crystal	symmetry	system	method	result
Nb2MoRh	P4/mmm	-	DFT-r2SCAN	energy width ΔE of the hyperbolic window 0.00 eV; average interband contribution to Im(ε) in the 800–2500 nm range 47
intermetallic Fe7Al12(001)	P-1	half a plane of Al termination above Al, Al and Fe	DFT-r2SCAN	work function Φ 4.32 eV